Calculations on Se in R-3, rhombohedral with r2SCAN+rVV10 yield a unit cell volume (hexagonal axes, 18 atoms) of 489.4 Å³ and a volume per atom of 27.19 Å³. Calculations on Ag2InAlS2Se2 in C2, monoclinic with DFT-r2SCAN yield a unit cell volume of 391.8 Å³ and a number of formula units Z of 2. Calculations on AgZn5 in P-62m with DFT-r2SCAN yield a unit cell volume (6 atoms) of 87.05 Å³ and a volume per atom of 14.51 Å³. With PBE+D3(BJ), we obtain for CuSnO2 in P4mm a unit cell volume of 60.45 Å³ and a number of formula units Z of 1. With DFT-r2SCAN, we obtain for A15 Nb3Si in Pm-3n, cubic a unit cell volume of 132.3 Å³ and a number of atoms in the cell of 8. With DFT-r2SCAN, we obtain for V3S in I-42m a unit cell volume (32 atoms) of 399.6 Å³ and a volume per atom of 12.49 Å³. With optB86b-vdW, we obtain for NbWO4F2 in P4/mmm, tetragonal a unit cell volume (Z = 1) of 119.4 Å³. With DFT-r2SCAN, we obtain for GdFeB4 in Pbam a unit cell volume (24 atoms) of 234.2 Å³ and a volume per atom of 9.760 Å³. Calculations on Ba3Au4Cu2 in C2/m, monoclinic with PET-OMAD-S (machine-learned potential) yield a unit cell volume (Z = 2) of 470.0 Å³ and a volume per atom of 26.11 Å³. Calculations on Ba24GeSi7O40 in I-4m2, tetragonal with r2SCAN0 yield a unit cell volume (144 atoms) of 2382 Å³. Calculations on Mg5CdS6 in C2/m, monoclinic with DFT-r2SCAN yield a unit cell volume (24 atoms) of 434.8 Å³. Calculations on CsTaCl6 in R-3, rhombohedral with MS-PBEl yield a unit cell volume (hexagonal axes) of 935.8 Å³, a number of atoms in the cell of 24 and a volume per atom of 38.99 Å³.